Simulation summary

Compound, Symmetry, System, Method, Remark, Result
3R-NbS₂, -, -, rev-vdW-DF2, -, volume 19 Å³ per atom
Ca₄Rh₇Sb₆, #229, -, r2SCAN meta-GGA, -, colour CIELAB (L*) 79; colour CIELAB (a*) -1; colour CIELAB (b*) 3; colour CIELAB (C*) 3
NiAl (110) on top of CsCuO (100), -, -, r2SCAN+rVV10, -, shortest distance across 1.79 Å; interface dipole 2.51 eV
zinc-blende Si₀.₅Ge₀.₅, -, "B dopant on a Ge site paired with F in an interstitial position (B_Ge–Fᵢ), alloy with ordered site occupancy", HSE06 hybrid DFT, B_Ge–F_i can rearrange into a lower defect, metastable transition level above valence band (-1/-2) 0.55 eV; metastable transition level below conduction band (-1/-2) 0.54 eV
Ti2Fe2Rh2InGa, P-4m2, -, r2SCAN meta-GGA, -, largest spin moment within a sphere 2.55 μB; mean spin splitting in the top 1 eV of filled states 0.110 eV; mean spin splitting in the bottom 1 eV of empty states 0.11 eV; largest spin polarisation of a current 39 %; best other order less best altermagnet 37 meV per magnetic atom
YMoN₃, #26, T/K = 300, r2SCAN meta-GGA, -, cubic forces at classical thermal displacements percent of harmonic 13; four phonon percent of heat carrying phonons scattering 7; tunnelling percent of conductivity 4
LaBi₃Mn₄O₁₂, #6, -, HSE06 hybrid DFT, -, calculated least direct gap 1.65 eV; calculated band gap with spin-orbit coupling 1.60 eV
C₇H₈S, #4, -, r2SCAN+D3(BJ), -, mean electron effective mass 1.42 electron masses
BiZn₂VO₆, #62, -, DD-RSH-CAM with spin-orbit coupling, -, calculated excess of the least direct gap over the band gap by DD-RSH-CAM 0.00 eV
HoH₂I, #166, -, r2SCAN+rVV10, 4f levels left out, calculated band gap 1.9 eV
alpha-SrSiO₃, -, -, "derived from HSE06, and from the study of self-trapping (r2SCAN, with the carrier's self-interaction removed), with any spin-orbit correction", -, "calculated band gap, with any spin-orbit shift, less the depth of the self-trapped hole's level 4.02 eV"
Ba₃Sn₂O₇, #139, "N dopant on an O site (N_O), at (0, 0.5, 0.1), Wyckoff 8g, synthesis conditions most conducive to this defect", r2SCAN with HSE06 band edges, -, formation energy with Fermi level in mid gap 2.90 eV